First-principles data

crystal  symmetry  theory  result
monoclinic KCuPdSe5  P21/m  r2SCAN+rVV10  conventional cell volume (16 atoms) 385.4 Å³; volume per atom 24.09 Å³
tetragonal Mn2FeCoPd2Ni10  I4/mmm  DFT (PBEsol)  conventional cell volume 361.8 Å³; number of formula units Z 2